CoSnNb2O8 (C2) was studied in a learned potential, harmonic, at constant volume, without any electrons' part, on a structure that the potential relaxed and DFT didn't, where its constant-volume heat capacity C_V at 298 K (MLIP, harmonic approximation) equals 223 J/(mol K).

NiRh2Sb3 (No. 194) was studied in PET-MAD, harmonic, at constant volume, on a structure that the potential relaxed and DFT didn't, where its constant-volume heat capacity C_V at 298 K (MLIP, harmonic approximation) equals 144.0 J/(mol K).

Cu2RhO2F (No. 11) was studied in PET-MAD, harmonic, at constant volume, on a structure that the potential relaxed and DFT didn't, where its constant-volume heat capacity C_V at 298 K (MLIP, harmonic approximation) equals 117.6 J/(mol K).

NiCu4P2 (No. 63) was studied in PET-MAD, harmonic, at constant volume, on a structure that the potential relaxed and DFT didn't, where its constant-volume heat capacity C_V at 298 K (MLIP, harmonic approximation) equals 161.7 J/(mol K).

Within PET-MAD, harmonic, at constant volume, on a structure that the potential relaxed and DFT didn't, SrLaCuN2 (I4mm) is found to have a constant-volume heat capacity C_V at 298 K (MLIP, harmonic approximation) of 109.0 J/(mol K).

Within PET-MAD, harmonic, at constant volume, on a structure that the potential relaxed and DFT didn't, CsRuClO4 (No. 216) is found to have a constant-volume heat capacity C_V at 298 K (MLIP, harmonic approximation) of 141.4 J/(mol K).

Sc4Mg3Ag3 (No. 99) was studied in PET-MAD, harmonic, at constant volume, on a structure that the potential relaxed and DFT didn't, where its constant-volume heat capacity C_V at 298 K (MLIP, harmonic approximation) equals 237 J/(mol K).

Within a learned potential, harmonic, at constant volume, on a structure that the potential relaxed and DFT didn't, BaPt3Ge2 (P6/mmm) is found to have a constant-volume heat capacity C_V at 298 K (MLIP, harmonic approximation) of 145.2 J/(mol K).

Ti2CN4 (No. 62) was studied in PET-MAD, harmonic, at constant volume, on a structure that the potential relaxed and DFT didn't, where its constant-volume heat capacity C_V at 298 K (MLIP, harmonic approximation) equals 107.8 J/(mol K).

HfNiAs2 (P63/mmc) was studied in PET-MAD, harmonic, at constant volume, on a structure that the potential relaxed and DFT didn't, where its constant-volume heat capacity C_V at 298 K (MLIP, harmonic approximation) equals 94.0 J/(mol K).

Within a learned potential, harmonic, at constant volume, without any electrons' part, on a structure that the potential relaxed and DFT didn't, Ti3Co5 (No. 229) is found to have a constant-volume heat capacity C_V at 298 K (MLIP, harmonic approximation) of 184.8 J/(mol K).

Within PET-MAD, harmonic, at constant volume, on a structure that the potential relaxed and DFT didn't, Y2ZrN2S2 (No. 62) is found to have a constant-volume heat capacity C_V at 298 K (MLIP, harmonic approximation) of 144.9 J/(mol K).